Calculated properties

1. HfWC2 (P63/mmc): HSE06 hybrid DFT HSE06 bulk modulus 334 GPa, shear modulus (HSE06) 236 GPa, Young's modulus E from the HSE06 hybrid functional 573 GPa
2. CaFe2O(BO3)2 (R32): r2SCAN+U and HSE06 high-frequency relative permittivity 2.91, lattice contribution to the permittivity ε_latt 3.32, refractive index n 1.71, Δn 0.086, sub-bandgap reflectance 0.068, clamped-ion polarisability 15.9 Å³ per formula unit
3. NbWMo (P3m1): r2SCAN meta-GGA optical reflectivity R at 450 nm 60 %, optical reflectivity R at 550 nm 57 %, optical reflectivity R at 633 nm 60 %, optical reflectivity R at 650 nm 60 %
4. YSc4Ir5 (P4/mmm), hafnium-for-scandium substitution (HfSc) (8-fold site), 1/16 substitution: r2SCAN meta-GGA a-axis lattice constant 3.176 angstrom, c 17.09 angstrom, average distance from the dopant site to its 8 nearest neighbors 2.775 angstrom, change in average atomic volume 0.323 %
5. tetradymite (Bi2Te2S) (R-3m), at 300 K: r2SCAN+rVV10 median MFP of heat-carrying phonons 32 nm, median phonon group velocity (heat-carrying modes) 1.3 km/s, median phonon lifetime (heat-carrying modes) 24 ps
6. Hf4N5 (I4/m): r2SCAN meta-GGA rigidity modulus 150 GPa, modulus of elasticity in tension 369 GPa, Poisson ratio 0.23, mass per unit volume 11.5 g cm⁻³, K 225 GPa, elastic anisotropy (universal index) 0.14
7. K4NpPu3O12 (C2/m): r2SCAN meta-GGA valence-band hole effective mass at an angle of 15° to the reciprocal axis c* 4.5 m_0, hole effective mass along [010] 5.3 m_0, effective hole mass along a direction 15° from the a axis 6.3 m_0
8. AuCrTe2 (R-3m), (10-10) surface, 3.4 Å film: DFT (PBEsol) γ_surf 0.6 J/m^2
9. NaCaSiO3(OH) (P21), Li on Ca's site: r2SCAN with HSE06 band edges (remark: further charges may be stable) trap level Et − Ev (−/0) 1.95 eV, trap depth Ec − Et (−/0) 4.35 eV
10. CaVxSn1−xO3 (x = 0.125) (Pnma), random mixed crystal: r2SCAN+U average V–O bond length 1.97 angstrom, average Sn–O bond length 2.06 angstrom
11. Na2NpO2F4 (C2/m): r2SCAN shifted to the HSE06 gap n(0) 1.59, high-frequency relative permittivity 2.54, index of refraction at 589 nm 1.61, birefringence Δn at long wavelengths 0.225, birefringence (λ = 589 nm) 0.231, Abbe number (νd) 52
12. LaCu3Ru4O12 (Im-3): r2SCAN meta-GGA largest atom-resolved magnetic moment 0.83 μ_B, magnetic polarization J 0.22 T, unsigned degree of spin polarisation at EF 100 %